{"formula": "AgAlSe2O8", "sg": "C2/m", "xc": "GAM", "volume of the unit cell (24 atoms) [Å³]": 337.0}
{"formula": "PbGeSn₂S₃Se", "sg": "Pm", "xc": "DFT (PBEsol)", "volume of the conventional unit cell (Z = 1) [Å³]": 194.2, "volume per atom [Å³]": 24.28}
{"formula": "Ta3MoV2C6", "sg": "P4mm", "xc": "r²SCAN+SOC", "unit-cell volume [Å³]": 124.3, "number of formula units Z": 1, "volume per atom [Å³]": 10.36}
{"formula": "CsLiMg₂Bi₂", "sg": "P4/nmm", "xc": "HSEsol", "volume of the unit cell [Å³]": 373.3, "number of formula units Z": 2, "volume per atom [Å³]": 31.11}
{"formula": "PtNi₂Ge₄", "sg": "R3̄m", "xc": "r²SCAN+rVV10", "unit-cell volume (hexagonal axes, 21 atoms) [Å³]": 317.2}
{"formula": "Sc₂Al₃P₃S₃", "sg": "Pmm2", "xc": "N12", "cell volume V (Z = 1) [Å³]": 251.9, "volume per atom [Å³]": 22.90}
{"formula": "Nb₇Si₈PO₃₂", "sg": "Fmm2", "xc": "DFT (r2SCAN)", "cell volume [Å³]": 2052, "number of atoms in the cell": 192}
{"formula": "V₂TaTiC₄", "sg": "P2/c", "xc": "DFT (PBE)", "unit cell volume [Å³]": 157.6, "number of atoms in the cell": 16, "volume per atom [Å³]": 9.851}
{"formula": "Ti₂Ir₃Al", "sg": "P3̄m1", "xc": "DFT (r2SCAN)", "volume of the conventional unit cell [Å³]": 87.36, "number of formula units Z": 1}
{"formula": "RbK₂Nb₃O₉", "sg": "P3m1", "xc": "PET-MAD-S 1.6 (machine-learned potential)", "unit-cell volume (Z = 1) [Å³]": 199.7}
{"formula": "L12-ordered AgAu₃", "xc": "DFT (r2SCAN)", "unit cell volume [Å³]": 69.76, "number of atoms in the cell": 4, "volume per atom [Å³]": 17.44}
{"formula": "InScN2", "sg": "P-4m2", "xc": "SevenNet-l3i5+D3(BJ) (machine-learned potential)", "cell volume V [Å³]": 59.51, "number of atoms in the cell": 4}